Within r2SCAN meta-GGA, ScZr5 (Amm2) is found to have a mean net atomic charge of Sc from Bader analysis of 1.13 e and a mean net atomic charge of Zr from Bader analysis of -0.22 e.